{"compound": "plumboselite (Pb3O2(SeO3))", "space_group": "Cmc21", "method": "r2SCAN+rVV10", "cell volume V (Z = 4) [Å³]": 690.1}
{"compound": "ordered WSe₀.₂₅S₀.₇₅Te", "space_group": "Cm", "method": "PET-OMAD-S+D3(BJ) (machine-learned potential)", "cell volume V [Å³]": 491.4, "number of atoms in the cell": 24, "volume per atom [Å³]": 20.48}
{"compound": "LaNF", "space_group": "C2/m", "method": "DFT-r2SCAN", "cell volume V [Å³]": 191.9, "number of atoms in the cell": 12}
{"compound": "Na₅AgP₂", "space_group": "P6₃/mmc", "method": "DFT-r2SCAN", "cell volume V [Å³]": 375.7, "number of atoms in the cell": 16}
{"compound": "Ce₃ZrO₇", "space_group": "Cmcm", "method": "r2SCAN+U", "cell volume V (Z = 4) [Å³]": 646.4}
{"compound": "Ga₃Al₂Sb₅", "space_group": "C2", "method": "DFT-r2SCAN", "cell volume V [Å³]": 583.2, "number of formula units Z": 2}
{"compound": "K₂AuCuTe₂", "space_group": "C2/m", "method": "PET-OMat-S (machine-learned potential)", "cell volume V (12 atoms) [Å³]": 447.4}
{"compound": "BaAgCuPb₂", "space_group": "P4/nmm", "method": "r2SCAN+rVV10+SOC", "cell volume V [Å³]": 259.9, "number of atoms in the cell": 10}
{"compound": "C₄H₁₆B₅NO₁₁", "space_group": "P1", "method": "HSE06+D3", "cell volume V (74 atoms) [Å³]": 678.6}
{"compound": "CsRbNiH₄", "space_group": "I4̄m2", "method": "DFT-PBEsol", "cell volume V (14 atoms) [Å³]": 290.6}
{"compound": "Cs₂K₄I₅Br", "space_group": "Amm2", "method": "PET-OMat-S (machine-learned potential)", "cell volume V (24 atoms) [Å³]": 1216}
{"compound": "Sb₂Se₃", "space_group": "Pnma", "method": "PET-OMat-S+D3(BJ) (machine-learned potential)", "cell volume V [Å³]": 528.2, "number of formula units Z": 4}
{"compound": "TiMoCo₂", "space_group": "Cmmm", "method": "DFT-PBEsol", "cell volume V [Å³]": 99.78, "number of formula units Z": 2}
{"compound": "FeNi₃Si₈", "space_group": "Cmmm", "method": "GFN1-xTB (tight binding)", "cell volume V [Å³]": 350.7, "number of formula units Z": 2}
{"compound": "TiHfZn₄", "space_group": "F4̄3m", "method": "DFT-PBEsol", "cell volume V [Å³]": 362.8, "number of formula units Z": 4}
{"compound": "Ba₂PtH₆", "space_group": "Cmce", "method": "DFT-r2SCAN", "cell volume V [Å³]": 520.6, "number of atoms in the cell": 36}
{"compound": "rhombohedral Sb", "space_group": "R3̄m", "method": "DFT-PBE", "cell volume V (hexagonal axes) [Å³]": 190.9, "number of atoms in the cell": 6}
{"compound": "YHfPt₂", "space_group": "P4/mmm", "method": "DFT-r2SCAN", "cell volume V [Å³]": 79.09, "number of formula units Z": 1}
{"compound": "Nb₂GaC MAX phase", "method": "DFT-r2SCAN", "cell volume V (8 atoms) [Å³]": 115.6}
{"compound": "InGa₅Bi₆", "space_group": "P3m1", "method": "PET-OMAD-S (machine-learned potential)", "cell volume V [Å³]": 392.3, "number of formula units Z": 1}
{"compound": "ordered Hf₀.₅Zr₀.₅H₂", "space_group": "R3̄m", "method": "DFT-r2SCAN", "cell volume V (hexagonal axes, 18 atoms) [Å³]": 160.8}
{"compound": "LaZn", "space_group": "Pm3̄m", "method": "rev-vdW-DF2", "cell volume V [Å³]": 53.19, "number of formula units Z": 1, "volume per atom [Å³]": 26.60}
{"compound": "CdPd2PtO6", "space_group": "Cmmm", "method": "DFT-r2SCAN", "cell volume V [Å³]": 231.6, "number of atoms in the cell": 20}
{"compound": "Y₂PdZn₇", "space_group": "P4̄m2", "method": "DFT-r2SCAN", "cell volume V [Å³]": 177.1, "number of formula units Z": 1}
{"compound": "Mg₂Pt₃As", "space_group": "R3̄m", "method": "DFT-PBEsol", "cell volume V (hexagonal axes, Z = 3) [Å³]": 298.8}
{"compound": "Ni4RhTaO8", "space_group": "Immm", "method": "r2SCAN+U", "cell volume V [Å³]": 303.2, "number of formula units Z": 2, "volume per atom [Å³]": 10.83}
{"compound": "Ba₄SO₃", "space_group": "Cmce", "method": "DFT-PBEsol", "cell volume V (Z = 4) [Å³]": 736.9}
{"compound": "ZnGeSiO₅", "space_group": "C2/c", "method": "DFT-HSE06", "cell volume V [Å³]": 343.7, "number of formula units Z": 4, "volume per atom [Å³]": 10.74}
{"compound": "Y3AlSb4", "space_group": "Pmn21", "method": "r2SCAN+rVV10", "cell volume V (Z = 6) [Å³]": 1422}
{"compound": "Mg2MoO5", "space_group": "Cmcm", "method": "WC", "cell volume V [Å³]": 388.6, "number of atoms in the cell": 32}
{"compound": "Cd₂FeSbO₆", "space_group": "R3", "method": "r2SCAN+U", "cell volume V (hexagonal axes, 30 atoms) [Å³]": 371.4}
{"compound": "MgHgSe₂", "space_group": "Pmn2₁", "method": "HISS", "cell volume V [Å³]": 203.3, "number of formula units Z": 2}